PET-OMat-S (machine-learned potential) predicts that the (11-20) surface of Au2Cu3InSn6 (R-3) (3.7 Å film) has a surface energy per unit area of 0.5 J m-2.